Simulation summary

We ran r²SCAN on Ca2YS3 (Immm, No. 71) and found that its C_abs/V of a small sphere in water (400–700 nm) is 4.5 μm²/μm³ and its C_abs/V of a small sphere in water (700–1350 nm) is 38 μm²/μm³.
We ran r2SCAN+rVV10 shifted to the HSE06 gap on SrBi5O9 (P1, No. 1) and found that its n(589 nm) at 12° from the a axis is 2.22, its refractive index at 589 nm at 28° to the c axis is 2.33 and its index of refraction at 24° to the b-axis for a wavelength of 589 nm is 2.47.
We ran r²SCAN on Pd4CuGa (Cmmm, No. 65) and found that its second-order elastic constant C44 is 90.4 GPa, its second-order elastic constant C55 is 51.2 GPa and its second-order elastic constant C66 is 89.1 GPa.
We ran r²SCAN on Hf3Ti3Te4Se2 (R32, No. 155) (1/1 superlattice) and found that its mean atomic volume is 21.0 Å^3/atom.
When MgMnO2 (Fd-3m, No. 227) is calculated with r2SCAN+U, the magnetic moment is 0.00 μB per atom.
When Al4C2SSe (I-4) is calculated with r2SCAN+rVV10, the harmonic mean of the directional hole effective masses is 0.460 m0.
We ran r2SCAN+rVV10 on the (001) surface of AgBi2F12 (P-1) (ending in F over F and BiF) and found that its work of cleavage is 20.3 meV/Å^2 and its half the trace of the surface stress tensor (tensile positive) is 0.0 N/m.
When La3Al2Ge4 (C2/m) is calculated with r²SCAN, the average volume of lanthanum atoms by Bader partitioning is 23.7 Å3, the average volume of aluminum atoms by Bader partitioning is 12.1 Å3 and the average volume of germanium atoms by Bader partitioning is 28.7 Å3.
We ran r²SCAN on Au6InO8 (Fm-3m, No. 225) (remark: doubtful: two programs disagree under PBEsol) and found that its ΔEf is -0.32 eV atom⁻¹.
When Sr2TaVO6 (I4/m, No. 87) is calculated with r2SCAN+U, the absolute local spin moment on V including SOC is 1.47 μ_B.
We ran Boltzmann equation in PET-OMat, on a structure that the potential relaxed and DFT didn't on Ba2V3O9 (P2_1, No. 4) (temperature: 300) (remark: without scattering by spins) and found that its lattice thermal conductivity along the b axis at 300 K from the Boltzmann transport equation with a machine-learning potential is 1.04 W m-1 K-1 and its lattice thermal conductivity κL in the c direction at 300 K from the phonon BTE with a machine learning interatomic potential is 0.75 W m-1 K-1.
We ran r²SCAN on Ti2Ir2Sn (P4/mbm) and found that its L* (CIELAB colour) is 81, its CIELAB a* is -3, its b* coordinate in CIELAB colour space is 0.00 and its CIELAB chroma C* is 3.
When Ba2Cu4InGe3 (P-4m2) is calculated with r²SCAN, the density of states at the Fermi level is 0.48 per eV per atom.
We ran r2SCAN+rVV10 with HSE06 band edges on the hydrogen interstitial in Ba2GeP2 (P2_1/c, No. 14) (in the growth environment that most promotes this defect) (remark: further charges may be stable) and found that its defect formation energy at the valence band maximum (q = +1) is 0.64 eV, its defect formation energy at the valence band maximum (q = 0) is 1.31 eV and its defect formation energy at the valence band maximum (q = -1) is 1.94 eV.
When sulfur-site nitrogen in NaErS2 (R-3m, No. 166) is calculated with r2SCAN with HSE06 band edges, the number of singly occupied orbitals in the +2 charge state is 1, the number of singly occupied orbitals in the +1 charge state is 0.00, the number of singly occupied orbitals in the 0 charge state is 1 and the number of singly occupied orbitals in the -1 charge state is 0.00.
When Ba2MnI6 (P2_1/c, No. 14) is calculated with r2SCAN+U+rVV10, the Neel temperature is 2.2 K, the magnetic transition temperature (MFA) is 3.1 K, the θCW is -4.6 K, the bandwidth of spin-wave excitations is 0.40 meV, the maximum magnon propagation speed is 0.33 km s⁻¹ and the smallest spin wave velocity is 0.15 km s⁻¹.
When SnGe3O8 (Immm, No. 71) is calculated with r²SCAN, the mean atomic volume is 10.0 Å^3/atom.
When NpO2(IO3)2 (P2_1/c, No. 14) is calculated with r2SCAN+rVV10, the absolute local spin moment on Np including SOC is 0.72 μ_B and the net spin magnetisation including spin-orbit coupling is 0.91 μB per formula unit.
We ran r2SCAN+rVV10 on Ba5Bi2 (C2/c, No. 15) and found that its me* is 1.40 m0.
We ran r2SCAN+rVV10 on C26H26F6N8O6Si (P-1, No. 2) and found that its conduction-band density-of-states effective mass is 5.8 m0, its electron effective density of states (Nc) at 300 K is 3.5e+20 per cm³, its energy separation to the next conduction band is 0.04 eV, its hole effective mass is 5.5 m0, its m*_DOS,h is 4.8 m0 and its Nv at 300 K is 2.7e+20 per cm³.
We ran LDA on Li3AlGa2O6 (C2/m, No. 12) (remark: doubtful: it includes the strain energy of another functional's geometry) and found that its ΔEf is -2.56 eV atom⁻¹.
When Ga(SO4)F (P-1) is calculated with r²SCAN, the conduction-band effective mass 13° off the bc-plane normal is 0.51 m0, the effective electron mass at 18° to the ab-plane normal is 0.58 m0 and the conduction-band effective mass at 13° to the b direction is 0.73 m0.
We ran r2SCAN with HSE06 band edges on the Si(111)–Zr2Si interface, with Cl segregated at the interface (remark: this method failed its lab check) and found that its φBn is 0.36 eV and its φBp is 0.75 eV.
We ran r2SCAN+rVV10 on IrBi2 (C2/m, No. 12) and found that its second-order elastic constant C46 is -15.1 GPa.